Calculated properties

Q: What does r2SCAN+D3(BJ) give for rhombohedral In2Ga2S3Se in R3m?
A: The cell volume per atom is 24.7 A^3/atom.

Q: What does r2SCAN shifted to the HSE06 gap give for monoclinic Tl2Cu(CO3)2 in P2_1/c?
A: The refractive index n (λ → ∞) is 1.92, the high-frequency dielectric constant is 3.69, the index of refraction n for 589 nm light is 1.98, the long-wavelength Δn is 0.049, the birefringence value (Δn) at λ = 589 nm is 0.058 and the V-number is 19.

Task: estimate the r2SCAN + spin-orbit coupling result for monoclinic Zn2Si2SbAs3 in C2 (remark: The undoped crystal's own electrons and holes change the coefficient by 10 μV/K or more up to 10¹⁸ per cm³ at 900 K, and the second set's often at heavier doping and lower temperature too. Those values hang on the gap, and on giving electrons and holes the same relaxation time. r2SCAN usually makes a gap too narrow. HSE06 gives these bands a gap of 1.29 eV).
Answer: intrinsic thermopower along the most conductive direction at 600 K -310 uV/K, intrinsic thermopower along the most conductive direction at 900 K -205 uV/K, Seebeck coefficient S of the undoped material at 600 K along the axis of second-highest conductivity -322 uV/K, Seebeck coefficient S of the undoped material at 900 K along the axis of second-highest conductivity -215 uV/K, intrinsic Seebeck coefficient along the least conductive principal axis at 600 K -104 uV/K and intrinsic Seebeck coefficient along the least conductive principal axis at 900 K -66 uV/K

Task: estimate the r²SCAN result for rhombohedral Hf2AuC in R-3m.
Answer: reflection dip wavelength λ_dip 400 nm and minimum reflectance of the dip 33 %

Task: estimate the r2SCAN+rVV10 result for triclinic PtSnSbS4Cl3 in P-1.
Answer: calculated VBM–CBM gap 1.50 eV

Q: What does r²SCAN give for Ag2In2Bi in P4/mbm?
A: The EFG Vzz (Ag) is -2.70 ×10²¹ V/m², the Ag-site field-gradient asymmetry parameter is 0.89, the EFG Vzz (In) is 9.09 ×10²¹ V/m², the In-site field-gradient asymmetry parameter is 0.91, the magnitude of the In quadrupole coupling constant is 170 MHz and the highest pure quadrupole resonance frequency of indium is 26.3 MHz.

Q: What does HSEsol give for monoclinic HfTiSe4 in P2/m (biaxially strained by +2% in the (100) plane, cell otherwise fixed)?
A: The calculated VBM–CBM gap is 0.62 eV.

Task: estimate the r²SCAN result for tetragonal AgAuSn2 in P4/mmm (lattice fixed to that of AgInSn2).
Answer: lowest optical phonon frequency at Γ (imaginary shown as negative) -39.87 cm^-1

Q: What does r²SCAN give for trigonal Cs3Na2ScF9 in P-3m1?
A: The magnitude of the Sc quadrupole coupling constant is 0.354 MHz and the highest pure quadrupole resonance frequency of scandium is 0.076 MHz.

Q: What does HSE06 give for rhombohedral Hf2Mn3Ir in R-3m (remark: not the ground state)?
A: The cell volume per atom is 16.9 A^3/atom.

Q: What does r²SCAN give for monoclinic HfAu9 in C2/m?
A: The enthalpy of formation is -0.20 eV atom⁻¹.

Task: estimate the AM05 result for orthorhombic BaCu2TiS4 in I222 (pressurized to 3 GPa).
Answer: calculated VBM–CBM gap 0.53 eV